Calculated properties

- monoclinic rubidium silver mercury bromide (RbAgHgBr5) [C2/c]: r²SCAN+rVV10 electrons per atom (filled shells, Br 4p) 5.5, band centre from the Fermi level (filled shells, Br 4p) -1.90 eV
- tetragonal YScAg intermetallic [I4mm]: r2SCAN electrons per atom (filled shells, Y 4d) 2.2, band centre from the Fermi level (filled shells, Y 4d) -1.27 eV, electrons per atom (filled shells, Sc 3d) 1.8, band centre from the Fermi level (filled shells, Sc 3d) -1.11 eV, electrons per atom (filled shells, Ag 4d) 9.7, band centre from the Fermi level (filled shells, Ag 4d) -5.20 eV
- monoclinic neodymium copper oxide (Nd4Cu2O7) [C2/m]: r2SCAN electrons per atom (filled shells, Nd 5d) 1.3, band centre from the valence band top (filled shells, Nd 5d) -3.62 eV, electrons per atom (filled shells, Cu 3d) 9.6, band centre from the valence band top (filled shells, Cu 3d) -1.61 eV, electrons per atom (filled shells, O 2p) 4.9, band centre from the valence band top (filled shells, O 2p) -3.28 eV
- orthorhombic strontium aluminum silicide (SrAl2Si2) [Pnma]: r2SCAN electrons per atom (filled shells, Al 3p) 2.1, band centre from the Fermi level (filled shells, Al 3p) -4.36 eV, electrons per atom (filled shells, Si 3p) 3.4, band centre from the Fermi level (filled shells, Si 3p) -2.89 eV
- orthorhombic RhPd3Sn2 intermetallic [Pmc2_1]: r2SCAN electrons per atom (filled shells, Sn 5p) 2.5, band centre from the Fermi level (filled shells, Sn 5p) -4.06 eV
- hexagonal YAgGa intermetallic [P-62m]: r2SCAN electrons per atom (filled shells, Y 4d) 2.1, band centre from the Fermi level (filled shells, Y 4d) -1.92 eV, electrons per atom (filled shells, Ag 4d) 9.7, band centre from the Fermi level (filled shells, Ag 4d) -4.99 eV, electrons per atom (filled shells, Ga 4s) 1.3, band centre from the Fermi level (filled shells, Ga 4s) -6.34 eV
- Ca2Pt6AsP [Pmmn]: r2SCAN electrons per atom (filled shells, Pt 5d) 9.0, band centre from the Fermi level (filled shells, Pt 5d) -3.34 eV, electrons per atom (filled shells, As 4s) 1.6, band centre from the Fermi level (filled shells, As 4s) -12.31 eV, electrons per atom (filled shells, As 4p) 3.7, band centre from the Fermi level (filled shells, As 4p) -4.70 eV
- monoclinic MgRh2Zn8 intermetallic [C2/m]: r2SCAN electrons per atom (filled shells, Rh 4d) 8.9, band centre from the Fermi level (filled shells, Rh 4d) -2.44 eV, electrons per atom (filled shells, Zn 3d) 10, band centre from the Fermi level (filled shells, Zn 3d) -7.60 eV
- Y4Pd12Cu [Im-3m]: r2SCAN electrons per atom (filled shells, Y 4d) 1.9, band centre from the Fermi level (filled shells, Y 4d) -2.80 eV, electrons per atom (filled shells, Pd 4d) 9.4, band centre from the Fermi level (filled shells, Pd 4d) -2.76 eV, electrons per atom (filled shells, Cu 3d) 9.7, band centre from the Fermi level (filled shells, Cu 3d) -2.38 eV
- orthorhombic Mg14SiBi [Amm2]: r2SCAN electrons per atom (filled shells, Si 3p) 3.7, band centre from the Fermi level (filled shells, Si 3p) -2.80 eV, electrons per atom (filled shells, Bi 6s) 1.9, band centre from the Fermi level (filled shells, Bi 6s) -11.48 eV, electrons per atom (filled shells, Bi 6p) 4.3, band centre from the Fermi level (filled shells, Bi 6p) -3.53 eV
- tetragonal erbium ruthenium phosphide (ErRu2P2) [I4/mmm]: r2SCAN electrons per atom (filled shells, Er 5d) 2.1, band centre from the Fermi level (filled shells, Er 5d) -3.49 eV, electrons per atom (filled shells, Ru 4d) 7.4, band centre from the Fermi level (filled shells, Ru 4d) -3.32 eV, electrons per atom (filled shells, P 3p) 3.4, band centre from the Fermi level (filled shells, P 3p) -5.65 eV
- orthorhombic SnBaOS [Pbcm]: r²SCAN+rVV10 electrons per atom (filled shells, Ba 5p) 5.9, band centre from the valence band top (filled shells, Ba 5p) -11.69 eV, electrons per atom (filled shells, Sn 5s) 1.5, band centre from the valence band top (filled shells, Sn 5s) -4.56 eV, electrons per atom (filled shells, Sn 5p) 1.6, band centre from the valence band top (filled shells, Sn 5p) -2.29 eV